DFT results

Calculations on monoclinic TlAsS₂ in P2₁/c with r2SCAN+rVV10 yield an occupation n_3p per S atom of 4.5 and an occupied S 3p band center relative to the valence band maximum of -2.51 eV.
With r2SCAN with HSE06 band edges, we obtain for a N-for-O substitution in Ruddlesden-Popper ZrBa₂O₄ (Wyck. 4c, x/a = 0, y/b = 0.5, z/c = 0) (remark: further charges may be stable) a zero-phonon transition energy for electron capture by the q = 0 defect of 2.73 eV.
With HSE06 with spin–orbit coupling, we obtain for electrons in CdZnTe2 in P-4m2 an absolute Seebeck coefficient S(T = 300 K) at doping level N = 1e+18 cm⁻³ of -215 μV/K and an absolute Seebeck coefficient S(T = 300 K) at doping level N = 1e+19 cm⁻³ of -72 μV/K.
Calculations on monoclinic Ca₂SrBa₃Te₆ in C2/m with r2SCAN+rVV10 yield a stiffness coefficient c46 of -5.3 GPa.
With PBEsol+DMFT, we obtain for hexagonal TiW₄C₅ in P6̄m2 a calculated band gap of 0.00 eV.
Calculations on orthorhombic SnLaSb₂ in C222₁ with r2SCAN+rVV10 yield a density of states at the Fermi energy including spin-orbit interaction of 0.52 per eV per atom.
With r2SCAN+rVV10, we obtain for triclinic C₁₆H₁₃NO₃S in P1̄ a first-neighbor distance r(C–H) of 1.08 Å, a first-neighbor distance r(C–N) of 1.32 Å, a smallest carbon–carbon separation d_min of 1.37 Å, a first-neighbor distance r(C–O) of 1.39 Å and a first-neighbor distance r(O–S) of 1.43 Å.
With r2SCAN+rVV10, we obtain for triclinic Fr₃SbH₂ in P1̄ a ΔHf of -0.33 eV/atom.
Calculations on monoclinic Sn₂Cr₃Se₈ in C2/m (temperature: 300 K) with r2SCAN meta-GGA (remark: metallic, and in good metals electrons carry most of the heat; the lattice part leaves out scattering by electrons, so may be too high) yield a κph ∥ a of 2.3 W m-1 K-1, a lattice thermal conductivity along the b axis of 2.8 W m-1 K-1 and a κ_lat (c axis) of 1.6 W m-1 K-1.
With r2SCAN meta-GGA, we obtain for the (0 1 1) facet of monoclinic FeCaLiN₂ in P2₁/c a γ_surf of 1.20 J m-2.
With r2SCAN with spin–orbit coupling, we obtain for n-type conduction in orthorhombic GaCa₃As₃ in Pnma (remark: The undoped crystal's own electrons and holes change the coefficient by 10 μV/K or more up to 10¹⁸ per cm³ at 900 K, and the second set's often at heavier doping and lower temperature too. Those values hang on the gap, and on giving electrons and holes the same relaxation time. r2SCAN usually makes a gap too narrow. HSE06 gives these bands a gap of 0.95 eV) a largest ratio of power factor to scattering time at 300 K of 9.9 ×10¹⁰ W/(m K² s), a largest ratio of power factor to scattering time at 600 K of 22 ×10¹⁰ W/(m K² s) and a largest ratio of power factor to scattering time at 900 K of 34 ×10¹⁰ W/(m K² s).
Calculations on Ti10PdPt in C2/m with r2SCAN+SOC yield a ΔHf of -0.28 eV/atom.
With PET-MAD-S 1.6 (machine-learned potential), we obtain for zinc-blende BeSe in F4̄3m a bulk modulus of 77 GPa. As measured, it has a bulk modulus of 92.2 GPa.
With r2SCAN+rVV10, we obtain for Ba4Ir in I41/amd a mass density of 5.26 g/cm³, an energy relative to competing phases of 25 meV atom⁻¹, a cohesive energy per atom of 3.43 eV/atom and an electronic density of states at the Fermi level N(EF) of 0.88 per eV per atom.
With DFT (PBEsol), we obtain for the (001) surface of LuScO3 in Pnma (10.6 Å film) a γ_surf of 1.51 J m-2.
With r2SCAN+rVV10, we obtain for monoclinic BaAsF in C2/m a plasma energy of 2.49 eV, a vF,rms of 7.34 ×10⁵ m/s, an interconnect figure of merit ρλ of 63.2 ×10⁻¹⁶ Ω m², a lowest Drude plasma frequency of 0.37 eV, a Drude plasma energy (maximum over directions) of 3.45 eV and a resistivity scaling figure of merit ρλ for the best axis of 36.1 ×10⁻¹⁶ Ω m².
With r2SCAN meta-GGA, we obtain for CaMg2Al2N4 in Cm (at 600 K) a size of cubic forces relative to harmonic forces in per cent for classical thermal motion of 20, a percent of heat-carrying phonon scattering due to four-phonon processes of 13 and a percentage of κ_lat carried by phonon coherences of 9.
Calculations on ZrCuSiAs-type ZnLaAsO with HSE06 with spin–orbit coupling yield a thermopower of the undoped material at 600 K assuming DOS-proportional scattering of -880 μV/K and a thermopower of the undoped material at 900 K assuming DOS-proportional scattering of -619 μV/K.
Calculations on Sr4SnO6 in R-3c with r2SCAN+rVV10 yield a volume of 15.3 Å³/atom.
Calculations on holes in orthorhombic TaInZn₂N₄ in Pmn2₁ with HSE06 with spin–orbit coupling yield a largest ratio of power factor to scattering time at 300 K of 7.8 ×10¹⁰ W/(m K² s), a largest ratio of power factor to scattering time at 600 K of 16 ×10¹⁰ W/(m K² s) and a largest ratio of power factor to scattering time at 900 K of 23 ×10¹⁰ W/(m K² s).
With r2SCAN meta-GGA, we obtain for cubic NiV₆As in Pm3̄ a DOS at the Fermi level of 0.83 per eV per atom.
Calculations on tetragonal NiCa₂N₂ in I4/mmm with r2SCAN meta-GGA yield a largest on-site spin moment (sphere-integrated) of 1.09 μB.
With DFT (PBEsol), we obtain for rhombohedral PbCaK₂Br₆ in R3 a static dielectric constant κ of 8.9.
With r2SCAN+rVV10, we obtain for Fm-3m Cu(110) on I-42d CdGeAs2(110), fit 2 (remark: this method failed a lab check: work of separation) an ideal work of separation (W_sep) of 1.92 J m-2.